Simulation summary

Na2MnF5 (space group P21/c)
functional: r2SCAN+U
distance to the next valence band of its spin: 0.02 eV